DFT results

C9H8N2S5 [P-1]; r²SCAN+rVV10; unit cell volume (Z = 2): 610.1 Å³; volume per atom: 12.71 Å³
IrSr3O6 [R-3c]; r2SCAN meta-GGA; volume of the conventional unit cell (hexagonal axes, Z = 6): 919.2 Å³
Pd2CoSi6 [P-3m1]; DFT (PBEsol); unit-cell volume (Z = 1): 131.0 Å³
In3PO7 [R3m]; DFT-LDA; volume of the conventional unit cell (hexagonal axes, 33 atoms): 448.5 Å³
BiYNa [I4/mmm]; PET-OMAD-S (machine-learned potential); unit cell volume: 378.1 Å³; number of formula units Z: 4
MgY5 [Cm]; r2SCAN meta-GGA; unit cell volume (Z = 2): 380.4 Å³
GaTi2HfB [P4/mmm]; AM05; cell volume V: 79.77 Å³; number of atoms in the cell: 5
RbK2LiI4 [Cmcm]; r²SCAN+rVV10; unit cell volume (32 atoms): 1332 Å³
Cs2NaZnF6 [Fm-3m]; WC; unit cell volume: 656.8 Å³; number of atoms in the cell: 40; volume per atom: 16.42 Å³
MoThHgSe6 [P-4]; r²SCAN+rVV10; unit cell volume (9 atoms): 265.8 Å³; volume per atom: 29.53 Å³
Zn5Sr [F-43m]; DFT (PBEsol); cell volume V (24 atoms): 436.5 Å³; volume per atom: 18.19 Å³
ScRa2SbO6 [Fm-3m]; r2SCAN meta-GGA; unit cell volume: 577.2 Å³; number of formula units Z: 4
L12 AgAu3 [Pm-3m]; BLYP; unit cell volume (Z = 1): 78.66 Å³; volume per atom: 19.67 Å³
NiBO3 [R-3]; r2SCAN meta-GGA; unit cell volume (hexagonal axes): 246.9 Å³; number of atoms in the cell: 30
Si3Ge5 [P-43m]; GFN1-xTB (tight binding); conventional cell volume: 187.4 Å³; number of formula units Z: 1; volume per atom: 23.42 Å³
AgCuIn2Te4 [I-4]; DFT (PBEsol); unit cell volume (Z = 2): 499.8 Å³
YInSc4Al4N10 [P-1]; DFT (PBE); unit cell volume (20 atoms): 217.1 Å³
ZnLa2O4 [I4/mmm]; vdW-DF2; cell volume V (14 atoms): 223.4 Å³
Zn3MgO4 [P-43m]; rigid-ion Morse (force field); unit cell volume (8 atoms): 94.15 Å³; volume per atom: 11.77 Å³
Sr3Pd6In2 [Im-3m]; r2SCAN meta-GGA; unit cell volume (Z = 4): 990.4 Å³
MgCd5STe5 [Pmm2]; PET-OMat-S (machine-learned potential); conventional cell volume: 410.0 Å³; number of atoms in the cell: 12
YNiAl [P-62m]; DFT (PBEsol); cell volume: 158.4 Å³; number of atoms in the cell: 9; volume per atom: 17.60 Å³
InSn2Au [I4/mmm]; r²SCAN+D3(BJ)-ATM; unit cell volume: 188.6 Å³; number of formula units Z: 2
SnCs4Te3 [R3m]; r²SCAN+rVV10; volume of the conventional unit cell (hexagonal axes, 24 atoms): 1365 Å³